Computed values

[r2SCAN meta-GGA] Sc12Cu6Ga (Im-3): volume = 20 Å³ per atom
[rev-vdW-DF2] La2TeI2 (R-3m): volume = 38 Å³ per atom
[HSE06 hybrid DFT] CsRbZnFeH6 (P3m1): volume = 15 Å³ per atom
[r2SCAN meta-GGA] MgZn3Cd6S2Te8 (P1): volume = 31 Å³ per atom
[r2SCAN meta-GGA] Fe3Pt4Ga (Pmmm): volume = 14 Å³ per atom
[PET-OMat-S (machine-learned potential)] CoNiAgCu (Pmm2): volume = 13 Å³ per atom
[SevenNet-0 (machine-learned potential)] Zr2TiCu (P4/mmm) (remark: doubtful: it relaxed to a cell whose proportions differ from the given one's by over 8%): volume = 19 Å³ per atom
[MACE-MPA-0 (machine-learned potential)] Mn2Fe2Co3 (Cm): volume = 11 Å³ per atom
[r2SCAN meta-GGA] ordered PdIn0.5Ga0.5 (P2_1): volume = 16 Å³ per atom
[r2SCAN meta-GGA] Ir5Pt (P4/mmm): volume = 14 Å³ per atom
[r2SCAN meta-GGA] HfNi2Si3 (I4/mmm): volume = 14 Å³ per atom
[r2SCAN+rVV10] Cs2CuI2Br4 (I4/mmm): volume = 35 Å³ per atom
[r2SCAN+rVV10] BaCuBSe3 (C2/m): volume = 24 Å³ per atom
[r2SCAN+U] Ba3Fe2InO8 (P-3m1): volume = 16 Å³ per atom
[r2SCAN meta-GGA] Li3NiH6 (C2/m): volume = 8 Å³ per atom
[r2SCAN+U] Sr2InUO6 (P2_1/c): volume = 15 Å³ per atom
[DFT (PBEsol)] MoAu3 (P63/mmc): volume = 17 Å³ per atom
[r2SCAN+U] Y4Mn5ZrO15 (P1): volume = 12 Å³ per atom
[r2SCAN meta-GGA] Lu2PuO6 (Immm): volume = 12 Å³ per atom
[r2SCAN meta-GGA] NaMg2NpO6 (R3): volume = 12 Å³ per atom
[PET-OMat-S (machine-learned potential)] NiSn4 (P3_121): volume = 24 Å³ per atom
[MACE-MPA-0 (machine-learned potential)] Ta3VCo2 (Fmm2): volume = 15 Å³ per atom
[r2SCAN meta-GGA] Y2Pt6B (Fm-3m): volume = 16 Å³ per atom
[DFT (PBEsol)] ordered Cd0.5Zn0.5S (R3m): volume = 22 Å³ per atom